Computed values

tetragonal MgGa$_2$GeN$_4$ in I-42m, tetragonal
functional: HSE06
atomic volume: 11.5 Å³/atom

orthorhombic indium monosulfide
functional: HSE06+D3(BJ)
calculated band gap: 1.90 eV
experiment: band gap 2.07 eV (orthorhombic, 4.2 K)

tetragonal VPt$_9$Ga$_2$ in P4/mmm, tetragonal
functional: r²SCAN
V-site μ$_{spin}$ magnitude (incl. SOC): 1.29 μB
total spin magnetic moment with spin-orbit coupling: 0.79 μB per formula unit

orthorhombic Sc$_3$Ni$_3$Al in Cmcm, orthorhombic
functional: isotropic Eliashberg theory in r2SCAN
r2SCAN superconducting transition temperature from isotropic Eliashberg theory: 0.0 K